{"compound": "a-HfO2–Cd3Pd interface", "method": "r2SCAN", "remark": "a learned potential made the glass; this method failed a lab check: effective work function on HfO₂", "eWF [eV]": 3.859}
{"compound": "a-Al2O3–crystalline AgPt interface, with 7 O/nm² at the interface", "method": "r2SCAN", "remark": "a learned potential made the glass; this method failed its lab check", "eWF [eV]": 6.617}
{"compound": "a-HfSiO4–CoZn interface", "method": "r2SCAN", "remark": "a learned potential made the glass; this method failed a lab check: effective work function on HfO₂", "eWF [eV]": 4.162}
{"compound": "a-Al2O3–Ti3Sc interface", "method": "r2SCAN", "remark": "a learned potential made the glass; this method failed a lab check: effective work function on HfO₂", "eWF [eV]": 3.59}
{"compound": "a-HfO2–crystalline V3TaC4 interface, with 2 O/nm² at the interface", "method": "r2SCAN", "remark": "a learned potential made the glass; this method failed its lab check", "eWF [eV]": 4.995}
{"compound": "a-HfSiO4–crystalline NbZrN2 interface, with 4.5 O/nm² at the interface", "method": "r2SCAN", "remark": "a learned potential made the glass; this method failed its lab check", "eWF [eV]": 4.850}
{"compound": "a-HfSiO4–largely disordered RuSc interface, with 7 O/nm² at the interface", "method": "r2SCAN", "remark": "a learned potential made the glass; this method failed its lab check", "eWF [eV]": 3.996}
{"compound": "a-Al2O3–CaPt interface", "method": "r2SCAN", "remark": "a learned potential made the glass; this method failed a lab check: effective work function on HfO₂", "eWF [eV]": 3.41}
{"compound": "a-Al2O3–Mo3Ru interface", "method": "r2SCAN", "remark": "a learned potential made the glass; this method failed a lab check: effective work function on HfO₂", "eWF [eV]": 4.097}
{"compound": "a-ZrO2–crystalline Nb3AlN4 interface, with 7 O/nm² at the interface", "method": "r2SCAN", "remark": "a learned potential made the glass; this method failed its lab check", "eWF [eV]": 4.841}
{"compound": "Tc3Ta on amorphous ZrO2", "method": "r2SCAN", "remark": "a learned potential made the glass; this method failed a lab check: effective work function on HfO₂", "eWF [eV]": 4.076}
{"compound": "a-HfO2–largely disordered Ni3Zr interface, with 7 O/nm² at the interface", "method": "r2SCAN", "remark": "a learned potential made the glass; this method failed its lab check", "eWF [eV]": 4.166}
{"compound": "CoRh on amorphous Al2O3", "method": "r2SCAN", "remark": "a learned potential made the glass; this method failed a lab check: effective work function on HfO₂", "eWF [eV]": 4.83}
{"compound": "a-Al2O3–FeSi3 interface", "method": "r2SCAN", "remark": "a learned potential made the glass; this method failed a lab check: effective work function on HfO₂", "eWF [eV]": 4.41}
{"compound": "a-HfO2–crystalline NbAlC2 interface, with 7 O/nm² at the interface", "method": "r2SCAN", "remark": "a learned potential made the glass; this method failed its lab check", "eWF [eV]": 4.079}
{"compound": "a-HfSiO4–largely disordered AuTi interface, with 7 O/nm² at the interface", "method": "r2SCAN", "remark": "a learned potential made the glass; this method failed its lab check", "eWF [eV]": 4.624}